With r²SCAN+rVV10 with HSE06 band edges, we obtain for a MoSe2(0001)/SnF4(001) heterostructure a valence offset (film less substrate) of 5.19 eV and a conduction offset (film less substrate) of 1.04 eV.
Calculations on a KI(100)/Tm2O2S(0001) heterostructure with r²SCAN+rVV10 with HSE06 band edges (remark: 4f levels left out) yield a valence offset (film less substrate) of -0.251 eV and a conduction offset (film less substrate) of 0.328 eV.
With r²SCAN+rVV10 with HSE06 band edges, we obtain for a CdP2(100)/Si(110) heterostructure, lattice match 2 a valence offset (film less substrate) of -0.524 eV and a conduction offset (film less substrate) of 0.478 eV.
With r²SCAN+rVV10 with HSE06 band edges, we obtain for a ScAuSn(110)/InGaP2(112) [zincblende (110)] heterostructure a valence offset (film less substrate) of 1.11 eV and a conduction offset (film less substrate) of -0.513 eV.
Calculations on an AgCu2PS4(010)/cubic PbTiO3(100) heterostructure with r²SCAN+rVV10 with HSE06 band edges yield a valence offset (film less substrate) of 0.832 eV and a conduction offset (film less substrate) of 0.619 eV.
With r²SCAN+rVV10 with HSE06 band edges, we obtain for Pm-3m K3AuO(100) on P4/nmm WO3(001) a valence offset (film less substrate) of 1.56 eV and a conduction offset (film less substrate) of 1.30 eV.
With r²SCAN+rVV10 with HSE06 band edges, we obtain for a BaO2(001)/ZnTe(100) heterostructure a valence offset (film less substrate) of -2.14 eV and a conduction offset (film less substrate) of -0.32 eV.
Calculations on a NdPO4(001)/SnO2(110) heterostructure with r²SCAN+rVV10 with HSE06 band edges (remark: 4f levels left out) yield a valence offset (film less substrate) of -0.223 eV and a conduction offset (film less substrate) of 4.44 eV.
With r²SCAN+rVV10 with HSE06 band edges, we obtain for a KBr(100)/PrOI(001) heterostructure (remark: 4f levels left out) a valence offset (film less substrate) of 0.281 eV and a conduction offset (film less substrate) of 1.48 eV.
Calculations on an orthorhombic perovskite BaTiO3(010)/cubic GaN(110) heterostructure with r²SCAN+rVV10 with HSE06 band edges yield a valence offset (film less substrate) of -1.87 eV and a conduction offset (film less substrate) of -1.36 eV.
With r²SCAN+rVV10 with HSE06 band edges, we obtain for Fm-3m ScN(100) on P63mc ZnO(10-10) a valence offset (film less substrate) of 1.77 eV and a conduction offset (film less substrate) of 0.176 eV.
With r²SCAN+rVV10, we obtain for I-42d CuGaTe2(110) on I-42d ZnSnAs2(110) (remark: not checked against measurements) a valence offset (film less substrate) of 0.30 eV and a conduction offset (film less substrate) of 0.63 eV.
With r²SCAN+rVV10 with HSE06 band edges, we obtain for a tetragonal BaTiO3(110)/AlAs(110) heterostructure a valence offset (film less substrate) of -3.21 eV and a conduction offset (film less substrate) of -1.91 eV.
With r²SCAN+rVV10 with HSE06 band edges, we obtain for a NbFeSb(110)/LaYO3(100) heterostructure a valence offset (film less substrate) of 3.30 eV and a conduction offset (film less substrate) of -1.80 eV.
With r²SCAN+rVV10 with HSE06 band edges, we obtain for a MgI2(01-11)/Si(110) heterostructure, lattice match 2 a valence offset (film less substrate) of -1.26 eV and a conduction offset (film less substrate) of 1.76 eV.
With r²SCAN+rVV10 with HSE06 band edges, we obtain for a Li3N(10-10)/PdSe(100) heterostructure a valence offset (film less substrate) of 0.0308 eV and a conduction offset (film less substrate) of 1.13 eV.
Calculations on a ZnSiAs2(110)/Ge(110) heterostructure with HSE (remark: not checked against measurements) yield a valence offset (film less substrate) of -0.78 eV and a conduction offset (film less substrate) of 0.20 eV.
With r²SCAN+rVV10 with HSE06 band edges, we obtain for a rhombohedral GeTe(11-20)/Cs2ZrCl6(110) heterostructure a valence offset (film less substrate) of 3.63 eV and a conduction offset (film less substrate) of -0.587 eV.
With r²SCAN+rVV10 with HSE06 band edges, we obtain for a ZnTe(110)/Ag2O(110) heterostructure a valence offset (film less substrate) of 0.352 eV and a conduction offset (film less substrate) of 1.36 eV.
Calculations on a HgCdTe2(100) [zincblende (110)]/Ca4As2O(001) heterostructure, lattice match 2 with r²SCAN+rVV10 with HSE06 band edges yield a valence offset (film less substrate) of 0.384 eV and a conduction offset (film less substrate) of -1.04 eV.
Calculations on a Ba3Nb2O8(01-12)/InGaAs2(100) [zincblende (110)] heterostructure with r²SCAN+rVV10 with HSE06 band edges yield a valence offset (film less substrate) of -3.47 eV and a conduction offset (film less substrate) of 2.16 eV.
Calculations on an AlInN2(010) [wurtzite (10-10)]/YTaO4(001) heterostructure with r²SCAN+rVV10 with HSE06 band edges yield a valence offset (film less substrate) of 2.26 eV and a conduction offset (film less substrate) of -0.854 eV.
Calculations on I-42d ZnSiAs2(100) on I-42d ZnSnP2(100), fit 3 with HSE (remark: not checked against measurements) yield a valence offset (film less substrate) of 0.16 eV and a conduction offset (film less substrate) of 0.14 eV.
With r²SCAN+rVV10 with HSE06 band edges, we obtain for a KLaTe2(10-14)/SnO2(100) heterostructure, lattice match 2 a valence offset (film less substrate) of 2.88 eV and a conduction offset (film less substrate) of 1.98 eV.
Calculations on P4/nmm LaCuOS(102) on F-43m BeTe(110) with r²SCAN+rVV10 with HSE06 band edges yield a valence offset (film less substrate) of -0.35 eV and a conduction offset (film less substrate) of 0.12 eV.
With r²SCAN+rVV10 with HSE06 band edges, we obtain for a cubic LaAlO3(110)/HfSe3(001) heterostructure a valence offset (film less substrate) of -1.43 eV and a conduction offset (film less substrate) of 2.61 eV.
Calculations on an InGaAs2(001) [zincblende (100)]/NaBr(100) heterostructure with r²SCAN+rVV10 with HSE06 band edges yield a valence offset (film less substrate) of 3.01 eV and a conduction offset (film less substrate) of -1.76 eV.
With r²SCAN+rVV10 with HSE06 band edges, we obtain for a LiBr(100)/ZnSe2(100) heterostructure a valence offset (film less substrate) of -1.65 eV and a conduction offset (film less substrate) of 2.83 eV.
Calculations on a NaLuS2(0001)/InS(010) heterostructure with r²SCAN+rVV10 with HSE06 band edges yield a valence offset (film less substrate) of 1.58 eV and a conduction offset (film less substrate) of 2.94 eV.
Calculations on F-43m InSb(110) on P-4m2 HgCdTe2(112) [zincblende (110)], fit 3 with HSE (remark: not checked against measurements) yield a valence offset (film less substrate) of 0.40 eV and a conduction offset (film less substrate) of 0.03 eV.
With r²SCAN+rVV10 with dielectric-dependent hybrid r²SCAN band edges, we obtain for a ZnSnP2(100)/CdSnP2(100) heterostructure, lattice match 2 (remark: not checked against measurements) a valence offset (film less substrate) of 0.08 eV and a conduction offset (film less substrate) of 0.57 eV.
With r²SCAN+rVV10 with HSE06 band edges, we obtain for a RuSb2(110)/ScNiBi(110) heterostructure a valence offset (film less substrate) of -0.66 eV and a conduction offset (film less substrate) of -0.34 eV.